Calculated properties

When the 189Os Mössbauer spectrum of OsPS [P21/c] is calculated with r²SCAN, the isomer shift against a source of ¹⁸⁹Ir (Os) is 0.28 mm/s.
When the Mössbauer signal from 189Os nuclei in BiScOsO6 [P-31c, No. 163] is calculated with r²SCAN, the isomer shift against a source of ¹⁸⁹Ir (Os) is -0.76 mm/s.